Simulation summary

| crystal | space group | functional | remark | result |
|---|---|---|---|---|
| low-cristobalite aluminum orthophosphate | - | r²SCAN | signs depend on the cell's orientation | piezoelectric strain coefficient d14 -5.1 pC/N; piezoelectric strain coefficient d25 -4.7 pC/N; piezoelectric strain coefficient d36 -5.4 pC/N |
| CuBS2 | P2_1, monoclinic | r²SCAN | signs depend on the cell's orientation | piezoelectric strain coefficient d14 6.0 pC/N; piezoelectric strain coefficient d16 -1.6 pC/N; piezoelectric strain coefficient d21 11.9 pC/N; piezoelectric strain coefficient d22 -10.0 pC/N; piezoelectric strain coefficient d23 -10.1 pC/N; piezoelectric strain coefficient d25 28.6 pC/N |
| SnCr2MgSe6 | R3, rhombohedral | r²SCAN and HSE06 | signs depend on the cell's orientation | piezoelectric strain coefficient d11 0.9 pC/N; piezoelectric strain coefficient d14 1.5 pC/N; piezoelectric strain coefficient d15 -0.9 pC/N; piezoelectric strain coefficient d22 -2.1 pC/N; piezoelectric strain coefficient d31 -1.3 pC/N; piezoelectric strain coefficient d33 4.3 pC/N |
| Ir2TaScSb2 | Pmn2_1, orthorhombic | r²SCAN | signs depend on the cell's orientation | piezoelectric strain coefficient d15 4.0 pC/N; piezoelectric strain coefficient d24 -3.8 pC/N; piezoelectric strain coefficient d31 2.0 pC/N; piezoelectric strain coefficient d32 -2.0 pC/N; piezoelectric strain coefficient d33 0.3 pC/N |
| Y13Lu3O24 | C2, monoclinic | r²SCAN | signs depend on the cell's orientation | piezoelectric strain coefficient d34 0.5 pC/N; piezoelectric strain coefficient d36 -0.1 pC/N |
| half-Heusler NiScSb | - | r²SCAN | signs depend on the cell's orientation | piezoelectric strain coefficient d14 0.5 pC/N |
| ZnMgGeO4 | P4_122, tetragonal | r²SCAN | signs depend on the cell's orientation | piezoelectric strain coefficient d14 -0.3 pC/N |
| W2OF8 | P1, triclinic | r²SCAN+U+rVV10 and HSE06 | signs depend on the cell's orientation | piezoelectric strain coefficient d31 3.4 pC/N; piezoelectric strain coefficient d32 -4.9 pC/N; piezoelectric strain coefficient d33 0.4 pC/N; piezoelectric strain coefficient d34 -3.7 pC/N; piezoelectric strain coefficient d35 0.9 pC/N; piezoelectric strain coefficient d36 8.7 pC/N |
| V6O7F5 | P1, triclinic | r²SCAN+U and HSE06 | signs depend on the cell's orientation | piezoelectric strain coefficient d31 -2.1 pC/N; piezoelectric strain coefficient d32 1.9 pC/N; piezoelectric strain coefficient d33 -0.9 pC/N; piezoelectric strain coefficient d34 -0.2 pC/N; piezoelectric strain coefficient d35 1.8 pC/N; piezoelectric strain coefficient d36 -1.3 pC/N |
| ordered Sc0.125Al0.875N | Cm, monoclinic | r²SCAN | signs depend on the cell's orientation | piezoelectric strain coefficient d11 7.9 pC/N; piezoelectric strain coefficient d12 -3.3 pC/N; piezoelectric strain coefficient d13 -3.1 pC/N; piezoelectric strain coefficient d15 0.3 pC/N; piezoelectric strain coefficient d24 0.9 pC/N; piezoelectric strain coefficient d26 -2.6 pC/N |
| SnBeN2 | Pna2_1, orthorhombic | r²SCAN | signs depend on the cell's orientation | piezoelectric strain coefficient d15 3.1 pC/N; piezoelectric strain coefficient d24 1.9 pC/N; piezoelectric strain coefficient d31 1.3 pC/N; piezoelectric strain coefficient d32 2.1 pC/N; piezoelectric strain coefficient d33 -3.6 pC/N |
| Mg2LaH7 | P4_12_12, tetragonal | r²SCAN | signs depend on the cell's orientation | piezoelectric strain coefficient d14 -1.3 pC/N |
| cuprous aluminum chloride | P-42c, tetragonal | r²SCAN | signs depend on the cell's orientation | piezoelectric strain coefficient d14 6.5 pC/N; piezoelectric strain coefficient d36 14.0 pC/N |
| PdAgBaF6 | P1, triclinic | r²SCAN and HSE06 | signs depend on the cell's orientation | piezoelectric strain coefficient d31 -2.1 pC/N; piezoelectric strain coefficient d32 5.1 pC/N; piezoelectric strain coefficient d33 -4.1 pC/N; piezoelectric strain coefficient d34 5.8 pC/N; piezoelectric strain coefficient d35 0.6 pC/N; piezoelectric strain coefficient d36 -0.9 pC/N |
| gallium monosulfide | R3m, rhombohedral | r²SCAN+rVV10 and r²SCAN | signs depend on the cell's orientation | piezoelectric strain coefficient d15 1.8 pC/N; piezoelectric strain coefficient d22 -1.6 pC/N; piezoelectric strain coefficient d31 0.0 pC/N; piezoelectric strain coefficient d33 0.4 pC/N |
| potassium enneahydridorhenate | P-62m, hexagonal | r²SCAN | signs depend on the cell's orientation | piezoelectric strain coefficient d11 8.4 pC/N |
| MnTe | F-43m | r²SCAN+rVV10 and PBEsol+U | signs depend on the cell's orientation | piezoelectric strain coefficient d14 1.9 pC/N |
| KCa4B3O9 | Ama2, orthorhombic | r²SCAN | signs depend on the cell's orientation | piezoelectric strain coefficient d15 -6.4 pC/N; piezoelectric strain coefficient d24 -2.0 pC/N; piezoelectric strain coefficient d31 -0.7 pC/N; piezoelectric strain coefficient d32 0.0 pC/N; piezoelectric strain coefficient d33 0.1 pC/N |
| BiIn3S4 | Cc | r²SCAN+rVV10 and r²SCAN | signs depend on the cell's orientation | piezoelectric strain coefficient d31 5.7 pC/N; piezoelectric strain coefficient d32 -4.7 pC/N; piezoelectric strain coefficient d33 -15.8 pC/N; piezoelectric strain coefficient d35 -10.8 pC/N |
| ordered FeAs0.5P1.5 | Pm, monoclinic | r²SCAN | signs depend on the cell's orientation | piezoelectric strain coefficient d31 0.0 pC/N; piezoelectric strain coefficient d32 -0.3 pC/N; piezoelectric strain coefficient d33 -0.2 pC/N; piezoelectric strain coefficient d35 0.0 pC/N |
| V4FeCuO12 | C2, monoclinic | r²SCAN+U and HSE06 | signs depend on the cell's orientation | piezoelectric strain coefficient d14 3.0 pC/N; piezoelectric strain coefficient d16 -2.5 pC/N; piezoelectric strain coefficient d21 3.3 pC/N; piezoelectric strain coefficient d22 -4.4 pC/N; piezoelectric strain coefficient d23 0.3 pC/N; piezoelectric strain coefficient d25 -0.1 pC/N |
| VZr9O20 | P1, triclinic | r²SCAN+U and HSE06 | signs depend on the cell's orientation | piezoelectric strain coefficient d11 0.7 pC/N; piezoelectric strain coefficient d12 -0.2 pC/N; piezoelectric strain coefficient d13 -2.3 pC/N; piezoelectric strain coefficient d14 1.4 pC/N; piezoelectric strain coefficient d15 8.4 pC/N; piezoelectric strain coefficient d16 -0.8 pC/N |
| MoLaN3 | R3c, rhombohedral | r²SCAN | signs depend on the cell's orientation | piezoelectric strain coefficient d15 -258 pC/N; piezoelectric strain coefficient d22 -62.6 pC/N; piezoelectric strain coefficient d31 -0.7 pC/N; piezoelectric strain coefficient d33 -16.7 pC/N |
| A-site-ordered spinel Cr4GaCuS8 | - | r²SCAN and HSE06 | signs depend on the cell's orientation | piezoelectric strain coefficient d14 -0.8 pC/N |